HoCuPF (P4/nmm), temperature: 300, doping: 20
functional: a relaxation time of 10 fs in r2SCAN with spin-orbit coupling
p-type PF_max (300 K, τ = 10 fs): 8.6 μW/(cm K²)